DFT results

Crystal; Space group; Case; Method; Remark; Result
VTl2F4; I4/mmm; +1.6% isotropic strain within the (001) plane; DFT (PBEsol); without LO-TO splitting; highest optical phonon frequency at Γ 421 1/cm
Cs2CrF5; P4/mmm; -; HISS; -; net spin moment 0.00 Bohr magnetons per atom
YCrFe11; Imm2; -; r2SCAN + spin-orbit coupling; -; "MCA constant 0.33 MJ/m³; magnetic anisotropy ΔE 0.030 meV per magnetic atom; anisotropy field 0.50 T; dimensionless magnetic hardness (κ) 0.39; theoretical maximum energy product 458 kJ/m³; spin magnetisation 1.65 T"
Lu2GeO5; C2/c; -; Boltzmann equation in the hybrid HSE06; -; "ratio of coherences' conductivity κ_C to total lattice thermal conductivity at 300 K (Boltzmann equation, HSE06) 12.84 %; κ_L,max/κ_L,min (HSE06, 300 K) 1.4; κ_L along the lowest-κ_L direction (HSE06, 300 K) 2.67 W/m·K; HSE06 average phonon linewidth-to-frequency ratio at 300 K 2.2 %; average lattice thermal conductivity at 300 K from the Boltzmann transport equation (HSE06) 3.15 W/m·K"
Cs2KCl3; P-3m1; -; r2SCAN+rVV10; -; "m_e* (DOS) 0.43 mₑ; conduction band effective density of states N_c at 300 K 7e+18 cm⁻³; energy separation to the next conduction band 1.08 eV; hole mass 6.7 mₑ; m_dh* 13 mₑ; effective density of states in the valence band at 300 K 1.2e+21 cm⁻³"
CaAuZnGe2; I-4m2; -; r2SCAN meta-GGA; -; "magnitude of e²qQ/h at the Zn site 8.61 MHz; highest NQR transition frequency for Zn 2.58 MHz; main component V_zz of the EFG tensor at Ge 3.82 ×10²¹ V/m²; asymmetry parameter of the electric field gradient at Ge 0.88; magnitude of e²qQ/h at the Ge site 18.1 MHz; highest NQR transition frequency for Ge 2.82 MHz"
Nb5As4; I4/m; -; r2SCAN meta-GGA; -; "Nb 4d partial density of states at the Fermi level per eV per Nb atom 0.48; As 4s partial density of states at the Fermi level per eV per As atom 0.009; As 4p partial density of states at the Fermi level per eV per As atom 0.13"
Ca4MgAg5; P4/mmm; -; r2SCAN meta-GGA; -; formation enthalpy -0.25 eV atom⁻¹
Li3Cu4NiO8; C2/m; -; r2SCAN+U; -; formation enthalpy -1.22 eV atom⁻¹
K3H2I; P-3m1; -; r2SCAN+rVV10; -; atomic volume 29.2 Å3/atom
Ba4OI6; P63mc; -; r2SCAN+rVV10; -; "K/G 2.25; speed of longitudinal sound waves 2.84 km s⁻¹; transverse sound velocity 1.50 km s⁻¹; mean acoustic wave velocity 1.68 km s⁻¹; Debye temperature (Θ_D) 147 K; glass limit of κ_lat 0.28 W/m·K"
SrRh2Si2; I4/mmm; -; r2SCAN meta-GGA; -; "spectral position of the reflectivity minimum 480 nm; R_min at the reflectivity dip 38 %"